Compound, Symmetry, Case, Functional, Calculated bandgap energy [eV]
MgSc₃O, #221, applied [110]–[001] shear of +4.5%, LDA, 0.00